First-principles data

With r²SCAN+rVV10 and PBEsol, we obtain for Pr2Br5 in #11 a wavenumber of the most intense infrared band of 138 cm-1, an IR intensity of the most intense mode of 202 km/mol, a total intensity of the IR-active modes of 745 km/mol and a highest polar longitudinal optical phonon frequency of 190 cm-1.